{"formula": "rhombohedral Fe3AlGe", "sg": "R-3m", "xc": "r2SCAN meta-GGA", "electric field gradient Vzz at Ge [×10²¹ V/m²]": -17.3, "EFG asymmetry (Ge)": 0.00, "magnitude of the Ge quadrupole coupling constant [MHz]": 81.9, "highest pure quadrupole resonance frequency of germanium [MHz]": 13.6}
{"formula": "orthorhombic Ca2Pd2Sn", "sg": "Fdd2", "xc": "r2SCAN meta-GGA", "electric field gradient Vzz at Ca [×10²¹ V/m²]": -2.13, "EFG asymmetry (Ca)": 0.46, "magnitude of the Ca quadrupole coupling constant [MHz]": 2.10, "highest pure quadrupole resonance frequency of calcium [MHz]": 0.440, "electric field gradient Vzz at Pd [×10²¹ V/m²]": -11.5, "EFG asymmetry (Pd)": 0.75}
{"formula": "monoclinic C14H9NOS", "sg": "P21", "xc": "r²SCAN+rVV10", "electric field gradient Vzz at O [×10²¹ V/m²]": -15.0, "EFG asymmetry (O)": 0.11, "magnitude of the O quadrupole coupling constant [MHz]": 9.31, "highest pure quadrupole resonance frequency of oxygen [MHz]": 2.79, "electric field gradient Vzz at N [×10²¹ V/m²]": -8.24, "EFG asymmetry (N)": 0.08}
{"formula": "monoclinic LaPd2In2", "sg": "P21/m", "xc": "r2SCAN meta-GGA", "electric field gradient Vzz at La [×10²¹ V/m²]": 6.83, "EFG asymmetry (La)": 0.07, "magnitude of the La quadrupole coupling constant [MHz]": 34.0, "highest pure quadrupole resonance frequency of lanthanum [MHz]": 7.28}
{"formula": "tetragonal SrRhPF", "sg": "P4/nmm", "xc": "r2SCAN meta-GGA", "electric field gradient Vzz at Sr [×10²¹ V/m²]": -1.10, "EFG asymmetry (Sr)": 0.00, "magnitude of the Sr quadrupole coupling constant [MHz]": 8.11, "highest pure quadrupole resonance frequency of strontium [MHz]": 1.35, "electric field gradient Vzz at Rh [×10²¹ V/m²]": 1.19, "EFG asymmetry (Rh)": 0.00}
{"formula": "monoclinic La3Co7B2", "sg": "C2/m", "xc": "r2SCAN meta-GGA", "electric field gradient Vzz at B [×10²¹ V/m²]": -0.34, "EFG asymmetry (B)": 0.21, "magnitude of the B quadrupole coupling constant [MHz]": 0.331, "highest pure quadrupole resonance frequency of boron [MHz]": 0.167}
{"formula": "monoclinic Tl3La2AcS6", "sg": "C2/m", "xc": "r²SCAN+rVV10", "electric field gradient Vzz at La [×10²¹ V/m²]": 5.22, "EFG asymmetry (La)": 0.07, "magnitude of the La quadrupole coupling constant [MHz]": 26.0, "highest pure quadrupole resonance frequency of lanthanum [MHz]": 5.57, "electric field gradient Vzz at Ac [×10²¹ V/m²]": 15.7, "EFG asymmetry (Ac)": 0.11}
{"formula": "tetragonal Ba2Pt", "sg": "P42/mnm", "xc": "r2SCAN meta-GGA", "electric field gradient Vzz at Ba [×10²¹ V/m²]": 5.28, "EFG asymmetry (Ba)": 0.72, "magnitude of the Ba quadrupole coupling constant [MHz]": 30.2, "highest pure quadrupole resonance frequency of barium [MHz]": 16.3}
{"formula": "Ba4InIr3O12", "sg": "C2/m", "xc": "r2SCAN meta-GGA", "electric field gradient Vzz at In [×10²¹ V/m²]": 0.88, "EFG asymmetry (In)": 0.47, "magnitude of the In quadrupole coupling constant [MHz]": 16.4, "highest pure quadrupole resonance frequency of indium [MHz]": 2.69}
{"formula": "hexagonal Cs6CrAs4", "sg": "P63mc", "xc": "r²SCAN+rVV10", "electric field gradient Vzz at Cr [×10²¹ V/m²]": 0.57, "EFG asymmetry (Cr)": 0.00, "magnitude of the Cr quadrupole coupling constant [MHz]": 2.07, "highest pure quadrupole resonance frequency of chromium [MHz]": 1.03}
{"formula": "Ca2VPt7P3", "sg": "I-4m2", "xc": "r2SCAN meta-GGA", "electric field gradient Vzz at Ca [×10²¹ V/m²]": -0.59, "EFG asymmetry (Ca)": 0.28, "magnitude of the Ca quadrupole coupling constant [MHz]": 0.583, "highest pure quadrupole resonance frequency of calcium [MHz]": 0.124, "electric field gradient Vzz at V [×10²¹ V/m²]": 1.43, "EFG asymmetry (V)": 0.00}
{"formula": "Sc3Fe7Ga2", "sg": "R-3m", "xc": "r2SCAN meta-GGA", "electric field gradient Vzz at Ga [×10²¹ V/m²]": -9.01, "EFG asymmetry (Ga)": 0.00, "magnitude of the Ga quadrupole coupling constant [MHz]": 37.3, "highest pure quadrupole resonance frequency of gallium [MHz]": 18.6}